{"compound": "CuZn4PS3", "space_group": "P3m1", "method": "HSE06 hybrid DFT", "formation energy [eV/atom]": -0.69}
{"compound": "ZrTiGe", "space_group": "R3m", "method": "GGA-PBEsol", "formation energy [eV/atom]": -0.27}
{"compound": "K2HfBr6 (potassium hexabromohafnate)", "space_group": "P2_1/c", "method": "r2SCAN meta-GGA", "formation energy [eV/atom]": -1.84}
{"compound": "Sc2Rh4PbBi", "space_group": "P4/mmm", "method": "GGA-PBEsol", "formation energy [eV/atom]": -0.61}
{"compound": "AuIrF8", "space_group": "C2", "method": "r2SCAN meta-GGA", "formation energy [eV/atom]": -1.40}
{"compound": "Nb2CIn MAX phase", "method": "GGA-PBE", "formation energy [eV/atom]": -0.50}
{"compound": "TaAl3 (tantalum trialuminide)", "space_group": "P4/mmm", "method": "GGA-PBE", "formation energy [eV/atom]": -0.11, "observed": "TaAl3 (I4/mmm): formation enthalpy -26.1 kcal/mol (298 K)"}
{"compound": "Ru2CuAl", "space_group": "Pmm2", "method": "MACE-MPA-0 (machine-learned potential)", "formation energy [eV/atom]": -0.09}
{"compound": "TiTaMoAl5", "space_group": "P4/mmm", "method": "PET-OMAD-S (machine-learned potential)", "formation energy [eV/atom]": -0.25}
{"compound": "CsCuBr4", "space_group": "I4/mcm", "method": "r²SCAN+rVV10", "formation energy [eV/atom]": -0.80}
{"compound": "monoclinic scandium oxide fluoride", "space_group": "P2_1/c", "method": "r2SCAN meta-GGA", "formation energy [eV/atom]": -4.08}
{"compound": "YCu2BS4", "space_group": "I-42m", "method": "GGA-PBE", "formation energy [eV/atom]": -0.82}